First-principles data

Within r2SCAN+rVV10, BiSb₅Sr₈ (space group I4̄) is found to have a states at the Fermi level of 0.81 per eV per atom. Al₃Ca₂Pt₄Zn (space group P4̄m2) was studied in r2SCAN meta-GGA, where its unscreened plasma energy of free electrons equals 4.11 eV, its least unscreened plasma energy over polarisations equals 3.77 eV, its lowest plasmon equals 13.77 eV, its plasmonic quality −ε1/ε2 at 633 nm equals 0.72, its sunlight absorbed by an opaque piece equals 32 % and its daylight through a 10 nm film equals 31 %.